BaAs4O7 (#191) / optB86b-vdW / total spin moment per formula unit: 0.00 μB
Mg2CoO3 (#71) / PBE+U / total spin moment per formula unit: 0.00 μB